TaCo2Ga (space group I4/mmm, No. 139) | PBEsol+DMFT | coefficient of the T-linear term in the electronic heat capacity 21.064 mJ/(mol K²)
La4Sb2PN2 (space group C2/m, No. 12) | r²SCAN+rVV10 | E above hull 143 meV per atom | atomisation energy per atom 5.39 eV atom⁻¹ | total density of states (TDOS) at EF 0.28 per eV per atom | band-structure Sommerfeld coefficient γ_band 5.94 mJ/(mol K²) | ρ 5.40 g cm⁻³ | ΔHf (incl. SOC) -1.435 eV atom⁻¹
TiNbRu2 (space group Fm-3m, No. 225) | DFT (PBEsol) | wavenumber of the lowest-lying optical phonon at the Brillouin zone centre (negative if imaginary) 178.3 cm-1 | average linear CTE at 300 K 7.645 10⁻⁶/K | mean Gruneisen parameter ⟨γ⟩ (300 K) 2.086 | Cp(300 K) 97.64 J/(mol K) | entropy at 298.15 K 129.52 J/(mol K)
NbRuGe (space group P-6m2, No. 187) | PBEsol+DMFT | coefficient of the T-linear term in the electronic heat capacity 3.762 mJ/(mol K²)